Calculated properties

| Formula | Symmetry | Case | Method | Calculated band gap [eV] | expt. |
|---|---|---|---|---|---|
| periclase (magnesium oxide) | - | uniaxial strain ε = +0.75% along [111] | DD-RSH-CAM | 8.40 | unstrained MgO (Fm-3m): band gap = 8.0 eV (probably optical gap) |
| CuGa3O6 | Pmna | - | DFT-r2SCAN | 0.91 | - |